Simulation summary

Formula  System  Method  Theoretical electronic band gap [eV]  experiment
α-Ta$_2$C  uniaxially strained by +3% along [0001], zero transverse strain  DFT-r2SCAN  0.00  unstrained Ta2C (P-3m1): band gap 0 eV (a metal, no gap)
double perovskite Sr$_2$AlTaO$_6$  -  DFT-r2SCAN  4.19  -